Q: What does r²SCAN+rVV10 give for C7H3NO5W [P21/c]?
A: The electrons per atom (filled shells, W 5d) is 5.1, the band centre from the valence band top (filled shells, W 5d) is -2.31 eV, the electrons per atom (filled shells, C 2p) is 2.3, the band centre from the valence band top (filled shells, C 2p) is -5.87 eV, the electrons per atom (filled shells, O 2p) is 4.4 and the band centre from the valence band top (filled shells, O 2p) is -6.32 eV.

Q: What does DFT-r2SCAN give for spinel magnesium thiochromite?
A: The electrons per atom (filled shells, Cr 3d) is 4.6, the band centre from the valence band top (filled shells, Cr 3d) is -1.86 eV, the electrons per atom (filled shells, S 3p) is 4.9 and the band centre from the valence band top (filled shells, S 3p) is -2.63 eV.

Task: estimate the DFT-r2SCAN result for suolunite (Ca2Si2O5(OH)2·H2O) [Fdd2].
Answer: electrons per atom (filled shells, H 1s) 0.4, band centre from the valence band top (filled shells, H 1s) -6.22 eV, electrons per atom (filled shells, Si 3p) 0.9, band centre from the valence band top (filled shells, Si 3p) -3.86 eV, electrons per atom (filled shells, O 2p) 5.2 and band centre from the valence band top (filled shells, O 2p) -2.32 eV

Q: What does r²SCAN+rVV10 give for C8H9BrN2O [P21]?
A: The electrons per atom (filled shells, N 2p) is 3.7, the band centre from the valence band top (filled shells, N 2p) is -4.80 eV, the electrons per atom (filled shells, Br 4p) is 5.0 and the band centre from the valence band top (filled shells, Br 4p) is -2.24 eV.

Q: What does r²SCAN+rVV10 give for Cs2Ni2PdS4 [Fmmm]?
A: The electrons per atom (filled shells, Cs 5p) is 6.0, the band centre from the valence band top (filled shells, Cs 5p) is -8.76 eV, the electrons per atom (filled shells, Ni 3d) is 8.7, the band centre from the valence band top (filled shells, Ni 3d) is -1.36 eV, the electrons per atom (filled shells, Pd 4d) is 8.9 and the band centre from the valence band top (filled shells, Pd 4d) is -2.80 eV.

Task: estimate the DFT-r2SCAN result for Cs3Sc(AsO4)2 [P-3m1].
Answer: electrons per atom (filled shells, As 4p) 1.2, band centre from the valence band top (filled shells, As 4p) -4.28 eV, electrons per atom (filled shells, O 2p) 5.1 and band centre from the valence band top (filled shells, O 2p) -1.81 eV

Q: What does r²SCAN+rVV10 give for Ag2CdSiTe3S [Cm]?
A: The electrons per atom (filled shells, Ag 4d) is 9.9, the band centre from the valence band top (filled shells, Ag 4d) is -3.95 eV, the electrons per atom (filled shells, Cd 4d) is 10, the band centre from the valence band top (filled shells, Cd 4d) is -8.97 eV, the electrons per atom (filled shells, Si 3p) is 2.4 and the electrons per atom (filled shells, Te 5s) is 1.8.

Q: What does r²SCAN+rVV10 give for Cs2Sc2ZrTe6 [C2/m]?
A: The electrons per atom (filled shells, Te 5p) is 4.7 and the band centre from the valence band top (filled shells, Te 5p) is -2.30 eV.

Q: What does DFT-r2SCAN give for Y2ScAuO [P4/mmm]?
A: The electrons per atom (filled shells, Y 4d) is 2.1, the band centre from the Fermi level (filled shells, Y 4d) is -2.14 eV, the electrons per atom (filled shells, Sc 3d) is 1.7, the band centre from the Fermi level (filled shells, Sc 3d) is -1.80 eV, the electrons per atom (filled shells, Au 5d) is 9.5 and the band centre from the Fermi level (filled shells, Au 5d) is -4.62 eV.

Task: estimate the DFT-r2SCAN result for KPrPdO3 [C2/m].
Answer: electrons per atom (filled shells, K 3p) 6.0, band centre from the valence band top (filled shells, K 3p) -13.04 eV, electrons per atom (filled shells, Pr 5d) 1.3, band centre from the valence band top (filled shells, Pr 5d) -3.15 eV, electrons per atom (filled shells, Pd 4d) 8.5 and band centre from the valence band top (filled shells, Pd 4d) -2.46 eV

Task: estimate the DFT-r2SCAN result for CaY [P-3m1].
Answer: electrons per atom (filled shells, Y 4d) 2.1 and band centre from the Fermi level (filled shells, Y 4d) -0.88 eV

Q: What does DFT-r2SCAN give for YPdPt2 [P4/mmm]?
A: The electrons per atom (filled shells, Y 4d) is 2.1, the band centre from the Fermi level (filled shells, Y 4d) is -3.13 eV, the electrons per atom (filled shells, Pd 4d) is 9.3, the band centre from the Fermi level (filled shells, Pd 4d) is -2.68 eV, the electrons per atom (filled shells, Pt 5d) is 9.0 and the band centre from the Fermi level (filled shells, Pt 5d) is -2.84 eV.

Task: estimate the r²SCAN+rVV10 result for C10H18O5 [C2].
Answer: electrons per atom (filled shells, C 2p) 2.7, band centre from the valence band top (filled shells, C 2p) -4.64 eV, electrons per atom (filled shells, H 1s) 0.7, band centre from the valence band top (filled shells, H 1s) -4.73 eV, electrons per atom (filled shells, O 2p) 4.6 and band centre from the valence band top (filled shells, O 2p) -3.27 eV

Task: estimate the DFT-r2SCAN result for Ca3Zn2Sn4 [C2/m].
Answer: electrons per atom (filled shells, Zn 3d) 10, band centre from the Fermi level (filled shells, Zn 3d) -7.91 eV, electrons per atom (filled shells, Sn 5s) 1.6, band centre from the Fermi level (filled shells, Sn 5s) -7.58 eV, electrons per atom (filled shells, Sn 5p) 3.6 and band centre from the Fermi level (filled shells, Sn 5p) -2.55 eV

Q: What does DFT-r2SCAN give for Ruddlesden-Popper Sr2HfO4 [I4/mmm]?
A: The electrons per atom (filled shells, Hf 5d) is 1.8, the band centre from the valence band top (filled shells, Hf 5d) is -2.89 eV, the electrons per atom (filled shells, O 2p) is 5.2 and the band centre from the valence band top (filled shells, O 2p) is -1.59 eV.

Task: estimate the DFT-r2SCAN result for Gd2Si2O7 (gadolinium disilicate) [C2/m].
Answer: electrons per atom (filled shells, Gd 5d) 1.1, band centre from the valence band top (filled shells, Gd 5d) -2.67 eV, electrons per atom (filled shells, Gd 4f) 7.1, band centre from the valence band top (filled shells, Gd 4f) -1.97 eV, electrons per atom (filled shells, Si 3p) 0.9 and band centre from the valence band top (filled shells, Si 3p) -3.85 eV

Task: estimate the r²SCAN+rVV10 result for GeSbCl [P2/m].
Answer: electrons per atom (filled shells, Ge 4s) 1.4, band centre from the valence band top (filled shells, Ge 4s) -8.63 eV, electrons per atom (filled shells, Ge 4p) 2.4, electrons per atom (filled shells, Sb 5s) 1.8, band centre from the valence band top (filled shells, Sb 5s) -8.23 eV and electrons per atom (filled shells, Sb 5p) 3.0

Task: estimate the DFT-r2SCAN result for Sr3MgSi2O8 (tristrontium magnesium disilicate) [C2/c].
Answer: electrons per atom (filled shells, Si 3p) 0.9, band centre from the valence band top (filled shells, Si 3p) -3.51 eV, electrons per atom (filled shells, O 2p) 5.3 and band centre from the valence band top (filled shells, O 2p) -2.02 eV

Task: estimate the r²SCAN+rVV10 result for Si(NH3)2F4·2NH3 [Cmce].
Answer: electrons per atom (filled shells, F 2p) 5.7 and band centre from the valence band top (filled shells, F 2p) -3.55 eV

Q: What does r²SCAN+rVV10 give for CsZnI3 [Cmc21]?
A: The electrons per atom (filled shells, Cs 5p) is 6.0, the band centre from the valence band top (filled shells, Cs 5p) is -7.42 eV, the electrons per atom (filled shells, Zn 3d) is 10, the band centre from the valence band top (filled shells, Zn 3d) is -6.04 eV, the electrons per atom (filled shells, I 5p) is 5.6 and the band centre from the valence band top (filled shells, I 5p) is -1.24 eV.

Task: estimate the DFT-r2SCAN result for Sr4Pd3Sn [Pmm2].
Answer: electrons per atom (filled shells, Pd 4d) 9.7, band centre from the Fermi level (filled shells, Pd 4d) -2.52 eV, electrons per atom (filled shells, Sn 5s) 1.7, band centre from the Fermi level (filled shells, Sn 5s) -7.30 eV, electrons per atom (filled shells, Sn 5p) 3.7 and band centre from the Fermi level (filled shells, Sn 5p) -1.85 eV

Q: What does r²SCAN+rVV10 give for BaRhBiAs [P4/nmm]?
A: The electrons per atom (filled shells, Ba 5p) is 6.0, the band centre from the Fermi level (filled shells, Ba 5p) is -13.85 eV, the electrons per atom (filled shells, Rh 4d) is 8.4, the band centre from the Fermi level (filled shells, Rh 4d) is -3.03 eV, the electrons per atom (filled shells, Bi 6s) is 1.8 and the band centre from the Fermi level (filled shells, Bi 6s) is -10.71 eV.

Q: What does DFT-r2SCAN give for Hf2Co [Pnma]?
A: The electrons per atom (filled shells, Hf 5d) is 3.1, the band centre from the Fermi level (filled shells, Hf 5d) is -2.13 eV, the electrons per atom (filled shells, Co 3d) is 7.9 and the band centre from the Fermi level (filled shells, Co 3d) is -1.93 eV.

Q: What does DFT-r2SCAN give for Fe8Sn2B3 [Pmmn]?
A: The electrons per atom (filled shells, B 2p) is 2.8 and the band centre from the Fermi level (filled shells, B 2p) is -5.23 eV.

Task: estimate the DFT-r2SCAN result for ordered AgHg0.5Zn0.5F3 [P21/c].
Answer: electrons per atom (filled shells, F 2p) 5.7 and band centre from the valence band top (filled shells, F 2p) -3.67 eV

Task: estimate the DFT-r2SCAN result for La2IrGe3 [Pmm2].
Answer: electrons per atom (filled shells, La 5d) 2.0, band centre from the Fermi level (filled shells, La 5d) -2.48 eV, electrons per atom (filled shells, La 4f) 0.2, band centre from the Fermi level (filled shells, La 4f) -1.66 eV, electrons per atom (filled shells, Ir 5d) 8.1 and band centre from the Fermi level (filled shells, Ir 5d) -2.57 eV

Task: estimate the r²SCAN+rVV10 result for C12H18CuN4O4 [P21].
Answer: electrons per atom (filled shells, N 2p) 3.7, band centre from the valence band top (filled shells, N 2p) -5.37 eV, electrons per atom (filled shells, H 1s) 0.6, band centre from the valence band top (filled shells, H 1s) -6.51 eV, electrons per atom (filled shells, Cu 3d) 9.3 and band centre from the valence band top (filled shells, Cu 3d) -2.23 eV

Q: What does DFT-r2SCAN give for BiTa3(PO4)6 [R3]?
A: The electrons per atom (filled shells, P 3p) is 1.0, the band centre from the valence band top (filled shells, P 3p) is -5.71 eV, the electrons per atom (filled shells, O 2p) is 5.0 and the band centre from the valence band top (filled shells, O 2p) is -3.46 eV.

Task: estimate the DFT-r2SCAN result for La2InSbO7 [Imma].
Answer: electrons per atom (filled shells, In 5p) 0.7, band centre from the valence band top (filled shells, In 5p) -2.95 eV, electrons per atom (filled shells, Sb 5s) 0.7, band centre from the valence band top (filled shells, Sb 5s) -7.91 eV, electrons per atom (filled shells, Sb 5p) 1.1 and band centre from the valence band top (filled shells, Sb 5p) -4.54 eV

Q: What does DFT-r2SCAN give for NbW [Fd-3m]?
A: The electrons per atom (filled shells, Nb 4d) is 4.3, the band centre from the Fermi level (filled shells, Nb 4d) is -2.01 eV, the electrons per atom (filled shells, W 5d) is 4.9 and the band centre from the Fermi level (filled shells, W 5d) is -2.19 eV.

Task: estimate the r²SCAN+rVV10 result for C28H29ClCuN3O4 [P1].
Answer: electrons per atom (filled shells, C 2p) 2.8, band centre from the valence band top (filled shells, C 2p) -5.68 eV, electrons per atom (filled shells, O 2p) 4.7, band centre from the valence band top (filled shells, O 2p) -4.31 eV, electrons per atom (filled shells, Cl 3p) 1.4 and band centre from the valence band top (filled shells, Cl 3p) -8.87 eV

Task: estimate the DFT-r2SCAN result for Ca2IrAl3 [R-3m].
Answer: electrons per atom (filled shells, Ir 5d) 8.3, band centre from the Fermi level (filled shells, Ir 5d) -2.45 eV, electrons per atom (filled shells, Al 3p) 2.6 and band centre from the Fermi level (filled shells, Al 3p) -2.83 eV